Computed values

Task: estimate the DFT (PBEsol) result for Mn$_{2}$CoNi (#47).
Answer: unit cell volume (4 atoms) 42.55 Å³

Q: What does r2SCAN+rVV10 give for C$_{6}$H$_{14}$Fe$_{2}$N$_{4}$O$_{4}$Te$_{2}$ (#2)?
A: The volume of the unit cell is 362.8 Å³ and the number of atoms in the cell is 32.